formula & symmetry & theory & result \\
\hline
Pd$_5$Sc & Cmmm & DFT (r2SCAN) & EFG tensor eigenvalue V$_{zz}$ for Sc 0.60 ×10²¹ V/m²; EFG asymmetry parameter η at the Sc site 0.22; absolute value of the nuclear quadrupole coupling constant of scandium 3.21 MHz; frequency of the uppermost Sc NQR line 0.685 MHz \\
FeMn$_4$Ge$_3$ & P$\bar{3}$1m & DFT (r2SCAN) & EFG tensor eigenvalue V$_{zz}$ for Fe -3.37 ×10²¹ V/m²; EFG asymmetry parameter η at the Fe site 0.00; EFG tensor eigenvalue V$_{zz}$ for Ge 8.18 ×10²¹ V/m²; EFG asymmetry parameter η at the Ge site 0.40; absolute value of the nuclear quadrupole coupling constant of germanium 38.8 MHz; frequency of the uppermost Ge NQR line 6.38 MHz \\
AlAu$_{11}$Ca & C2/m & DFT (r2SCAN) & EFG tensor eigenvalue V$_{zz}$ for Ca -0.46 ×10²¹ V/m²; EFG asymmetry parameter η at the Ca site 0.63; absolute value of the nuclear quadrupole coupling constant of calcium 0.450 MHz; frequency of the uppermost Ca NQR line 0.092 MHz; EFG tensor eigenvalue V$_{zz}$ for Al -2.46 ×10²¹ V/m²; EFG asymmetry parameter η at the Al site 0.40 \\
Ga$_2$Au$_2$ZrMg & P$\bar{6}$m2 & DFT (r2SCAN) & EFG tensor eigenvalue V$_{zz}$ for Mg -1.02 ×10²¹ V/m²; EFG asymmetry parameter η at the Mg site 0.00; absolute value of the nuclear quadrupole coupling constant of magnesium 4.91 MHz; frequency of the uppermost Mg NQR line 1.47 MHz; EFG tensor eigenvalue V$_{zz}$ for Zr 1.25 ×10²¹ V/m²; EFG asymmetry parameter η at the Zr site 0.00 \\
Ba3LaFe2O9 & P-3m1 & r2SCAN+U & EFG tensor eigenvalue V$_{zz}$ for La -4.79 ×10²¹ V/m²; EFG asymmetry parameter η at the La site 0.00; absolute value of the nuclear quadrupole coupling constant of lanthanum 23.9 MHz; frequency of the uppermost La NQR line 5.12 MHz; EFG tensor eigenvalue V$_{zz}$ for Fe 0.69 ×10²¹ V/m²; EFG asymmetry parameter η at the Fe site 0.00 \\
TiSc$_3$Rb$_3$Se$_8$ & R$\bar{3}$m & r2SCAN+rVV10 & EFG tensor eigenvalue V$_{zz}$ for Rb -7.33 ×10²¹ V/m²; EFG asymmetry parameter η at the Rb site 0.44; absolute value of the nuclear quadrupole coupling constant of rubidium 23.7 MHz; frequency of the uppermost Rb NQR line 12.2 MHz; EFG tensor eigenvalue V$_{zz}$ for Sc -0.49 ×10²¹ V/m²; EFG asymmetry parameter η at the Sc site 0.28 \\
Bi4Cu3V2O14 & P-1 & DFT (r2SCAN) & EFG tensor eigenvalue V$_{zz}$ for V 1.70 ×10²¹ V/m²; EFG asymmetry parameter η at the V site 0.23; absolute value of the nuclear quadrupole coupling constant of vanadium 2.13 MHz; frequency of the uppermost V NQR line 0.455 MHz \\
BiIn$_5$Mg$_2$ & Pbam & DFT (r2SCAN) & EFG tensor eigenvalue V$_{zz}$ for Mg 0.29 ×10²¹ V/m²; EFG asymmetry parameter η at the Mg site 0.17; absolute value of the nuclear quadrupole coupling constant of magnesium 1.38 MHz; frequency of the uppermost Mg NQR line 0.411 MHz; EFG tensor eigenvalue V$_{zz}$ for Bi 37.4 ×10²¹ V/m²; EFG asymmetry parameter η at the Bi site 0.40 \\